DFT (LDA) gives tetragonal RuHfZr₄ in P4/mmm, No. 123 a unit cell volume (6 atoms) of 118.4 Å³.
DFT (r2SCAN) gives rhombohedral manganese bismuth telluride (Bi₂MnTe₄) in R3̄m, No. 166 a unit cell volume (hexagonal axes) of 696.4 Å³, a number of atoms in the cell of 21 and a volume per atom of 33.16 Å³.
hybrid DFT (HSE06) predicts that rhombohedral Sn₆CuCo in R3̄, No. 148 has a unit cell volume (hexagonal axes) of 551.8 Å³, a number of formula units Z of 3 and a volume per atom of 22.99 Å³.
DFT (PBEsol) gives tetragonal GaIr₄Ca₂Si₃ in P4̄m2, No. 115 a unit cell volume of 167.8 Å³, a number of atoms in the cell of 10 and a volume per atom of 16.78 Å³.
PET-OMAD-S (machine-learned potential) predicts that HfTiO4 in C2/m has a unit cell volume (24 atoms) of 303.1 Å³.
r²SCAN+rVV10 gives wurtz-stannite MgCu₂SiSe₄ a unit cell volume (Z = 2) of 347.0 Å³.
DFT (PBEsol) gives RhSb in P63/mmc a unit cell volume of 75.30 Å³ and a number of formula units Z of 2.
DFT (PBEsol) gives orthorhombic AlInBSb₃ in Imm2, No. 44 a unit cell volume of 320.3 Å³ and a number of atoms in the cell of 12.
DFT (r2SCAN) gives Sc2Pt4ZnCd in Cmmm a unit cell volume of 261.1 Å³, a number of atoms in the cell of 16 and a volume per atom of 16.32 Å³.
PBE+D3(BJ) gives hexagonal tantalum disulfide (TaS₂) in P6₃mc, No. 186 a unit cell volume (Z = 4) of 223.5 Å³.
DFT (r2SCAN) predicts that MgZn2O3 in P3m1 has a unit cell volume (Z = 1) of 71.03 Å³ and a volume per atom of 11.84 Å³.
DFT (PBE) gives cubic AlGa₃N₄ in P4̄3m, No. 215 a unit cell volume (8 atoms) of 91.82 Å³.
DFT (PBEsol) gives orthorhombic ZnCu₂SiS₂Se₂ in Fmm2, No. 42 a unit cell volume (32 atoms) of 610.2 Å³.
DFT (r2SCAN) predicts that rhombohedral Al₃GaO₆ in R3, No. 146 has a unit cell volume (hexagonal axes) of 263.1 Å³, a number of formula units Z of 3 and a volume per atom of 8.770 Å³.
DFT (r2SCAN) predicts that Sr2SbF in Pmmn has a unit cell volume of 241.1 Å³, a number of formula units Z of 2 and a volume per atom of 30.14 Å³.
revTPSS gives B2 AlIr in Pm3̄m, No. 221 a unit cell volume of 26.73 Å³, a number of formula units Z of 1 and a volume per atom of 13.36 Å³.
PET-MAD-S 1.6 (machine-learned potential) gives monoclinic MoVSi₃Ge in Cm, No. 8 a unit cell volume (Z = 2) of 159.3 Å³ and a volume per atom of 13.28 Å³.
PET-OMat-S (machine-learned potential) predicts that orthorhombic AlZn₃Ba₄ in Pmm2, No. 25 has a unit cell volume of 289.0 Å³ and a number of atoms in the cell of 8.
vdW-DF2 predicts that tetragonal MoTaN in P4/nmm, No. 129 has a unit cell volume of 79.75 Å³ and a number of atoms in the cell of 6.
DFT (PBEsol) gives tetragonal Ir₂NbTa in P4/mmm, No. 123 a unit cell volume of 62.38 Å³ and a number of formula units Z of 1.
r²SCAN+rVV10 gives Rb4Ag3Cl10 in I4/mmm a unit cell volume (Z = 2) of 919.7 Å³.
r²SCAN+rVV10 gives orthorhombic TiHfGe₂ in Amm2, No. 38 (remark: doubtful) a unit cell volume (8 atoms) of 137.7 Å³.
DFT (r2SCAN) gives orthorhombic lithium orthoantimonate (Li₃SbO₄) in Cmcm, No. 63 a unit cell volume of 298.2 Å³ and a number of atoms in the cell of 32.
DFT (r2SCAN) predicts that monoclinic ZnAgGeTe₃ in P2₁/c, No. 14 has a unit cell volume of 756.2 Å³ and a number of atoms in the cell of 24.
r²SCAN+rVV10 predicts that MgAlAsTe in R3m has a unit cell volume (hexagonal axes, Z = 3) of 327.0 Å³.
PET-OMAD-S (machine-learned potential) gives hexagonal Ba₃BPO₇ in P6₃mc, No. 186 a unit cell volume of 382.8 Å³, a number of atoms in the cell of 24 and a volume per atom of 15.95 Å³.
revPBE predicts that KAg2SbS3 in P-1 has a unit cell volume of 770.0 Å³, a number of atoms in the cell of 28 and a volume per atom of 27.50 Å³.
r²SCAN+rVV10 gives Pb2OF2 in Ibam a unit cell volume (20 atoms) of 368.4 Å³.
DFT (PBEsol) predicts that monoclinic TiSi₃O₈ in C2, No. 5 has a unit cell volume of 413.8 Å³ and a number of formula units Z of 2.
DFT (r2SCAN) predicts that Ag2Ru2O7 in C2/c has a unit cell volume (Z = 4) of 504.7 Å³.
DFT (r2SCAN) predicts that tolovkite (IrSbS) in P213 has a unit cell volume of 224.0 Å³, a number of atoms in the cell of 12 and a volume per atom of 18.67 Å³.
PET-OMat-S (machine-learned potential) gives tetragonal Co₂PrB₂ in I4/mmm, No. 139 a unit cell volume (Z = 2) of 129.7 Å³.